Within r2SCAN+rVV10, hexagonal BaNiO3(10-10) on top of monoclinic Ta2O5(100) is found to have a work of separation (WoS) of 0.957 J m⁻², a shortest interatomic distance across the interface of 2.23 Å and an interface dipole potential of -2.92 eV. Fm-3m Ar(100) on P-31m CaSb2O6(10-12) was studied in r2SCAN+rVV10, where its work of separation (WoS) equals 0.14 J m⁻², its shortest interatomic distance across the interface equals 3.12 Å and its interface dipole potential equals -0.26 eV. Within r2SCAN+rVV10, δ-NbN(100) on top of tetragonal AgAlSe2(101) (remark: this method failed a lab check: work of separation) is found to have a work of separation (WoS) of 1.33 J m⁻². orthorhombic ZrPtGe(001) on top of hexagonal InN(10-10) was studied in r2SCAN+rVV10 (remark: this method failed a lab check: work of separation), where its work of separation (WoS) equals 2.16 J m⁻².